| Formula | Symmetry | Functional | net magnetization [μ_B/atom] |
|---|---|---|---|
| Ce-Ga compound Ce₃Ga | Pm-3m | r²SCAN | 0.99 |